Calculated properties

compound & symmetry & system & method & remark & result \\
\hline
amorphous O71.43Nb28.57 & - & F substituting for O & HSE06 hybrid DFT & this method failed its lab check; a learned potential made the glass; the carrier often lies away from the defect & σ[ε(+1/-1)] over sites, level referenced to the VBM 0.09 eV \\
rhombohedral BaGdO3 (10-10) surface & R-3c, rhombohedral & 5.3 Å thick film & r2SCAN meta-GGA & - & surface electron affinity (EA) 4.05 eV \\
rhombohedral Sr2Cu15Zn2 & R-3m, rhombohedral & - & r2SCAN meta-GGA & - & interband imaginary permittivity ε″ at 0.5 eV 148; interband imaginary permittivity ε″ at 0.75 eV 77; interband imaginary permittivity ε″ at 1 eV 40; interband imaginary permittivity ε″ at 1.25 eV 23; interband imaginary permittivity ε″ at 1.5 eV 14; interband imaginary permittivity ε″ at 2 eV 8.8 \\
Ba3Gd4O9 & R32 & - & r2SCAN meta-GGA & - & crystallographic density D_x 6.94 g/cm3; energy above the lowest-energy combination of other phases 33 meV/atom; atomization energy per atom 6.34 eV/atom \\
cubic BeTe & F-43m, cubic & strained +0.75% in shear between [110] and [001] & r2SCAN meta-GGA & - & lowest q = 0 optical phonon frequency ν_opt (minus sign if imaginary) 453.5 1/cm \\
rhombohedral Mg2Cd3SSe4 (11-20) surface & R3m, rhombohedral & 6.3 Å thick film & HSE06 hybrid DFT & - & surface ionisation energy 6.35 eV \\
rhombohedral CdInAsS & R3m, rhombohedral & - & phonons at Γ and the response to a field (r2SCAN+rVV10) & - & static dielectric constant ε_s (AMSET input) 12.1; effective polar-optical-phonon (POP) energy 33 meV \\
tetragonal HfZr2Ni4Bi2Sb2 & I-42m, tetragonal & T = 300 K & r2SCAN meta-GGA & - & κ_L 6.7 W/mK; k_L (no isotope scattering) 6.8 W/mK; lattice contribution to the thermal conductivity with 100 nm grains 3.9 W/mK; lattice heat diffusivity 3.5 mm²/s; volumetric specific heat at constant volume 1.90 MJ/(m³ K); heat-capacity-weighted relative anharmonic linewidth (% of phonon frequency) 0.62 \\
monoclinic C13H15NOS2 & P2_1, monoclinic & - & r2SCAN+rVV10 & - & effective electron mass in the b direction 14 m0 \\
tetragonal AgIn5Se8 & P-42m, tetragonal & holes in the valence band & r2SCAN with spin–orbit coupling & The undoped crystal's own electrons and holes change the coefficient by 10 μV/K or more up to 10¹⁸ per cm³ at 600 K and up to 10¹⁹ at 900 K, and the second set's often at heavier doping and lower temperature too. Those values, of which some even have their sign reversed, hang on the gap, and on giving electrons and holes the same relaxation time. r2SCAN usually makes a gap too narrow. HSE06 gives these bands a gap of 1.18 eV & maximum S²σ/τ at room temperature 24 ×10¹⁰ W/(m K² s); maximum S²σ/τ at 600 K 38 ×10¹⁰ W/(m K² s); maximum S²σ/τ at 900 K 43 ×10¹⁰ W/(m K² s) \\
AgAuH2F8 & C2/m & - & r2SCAN+rVV10 shifted to the HSE06 gap & - & calculated onset energy in excess of the band gap E_g 0.05 eV; photon energy at which the direct absorption coefficient reaches 10 μm⁻¹ 2.04 eV; maximum theoretical PV efficiency for a 0.5-micrometer-thick absorber (direct absorption only) 20.0 % \\
triclinic C4H8ClN5 & P-1, triclinic & - & r2SCAN+rVV10 & - & average Bader volume per C atom 6.2 Å^3; average Bader volume per H atom 4.0 Å^3; average Bader volume per N atom 15.2 Å^3; average Bader volume per Cl atom 35.5 Å^3 \\
rhombohedral HgCdSeS & R3m, rhombohedral & - & r2SCAN meta-GGA & - & crystallographic density D_x 6.42 g/cm3; energy above the lowest-energy combination of other phases 28 meV/atom; atomization energy per atom 2.26 eV/atom \\
orthorhombic Ti4Zn3Al & Pmmm, orthorhombic & - & r2SCAN meta-GGA & - & ω_p 4.07 eV; RMS Fermi velocity 4.67 ×10⁵ m/s; ρλ 14.5 ×10⁻¹⁶ Ω m²; lowest plasma frequency ω_p 3.00 eV; largest principal value of ω_p 4.68 eV; ρλ along the most favorable axis 11.3 ×10⁻¹⁶ Ω m² \\
Sr2Cu2Al & R-3m & - & PET-OMat-S (machine-learned potential) & without LO-TO splitting & top zone-centre optical mode 318 1/cm \\
rhombohedral Sc2Te3 & R-3c, rhombohedral & temperature: 300 & HSE06 hybrid DFT & - & phonon thermal conductivity along c at room temperature from Boltzmann transport calculations with the HSE06 hybrid functional 5.24 W/mK \\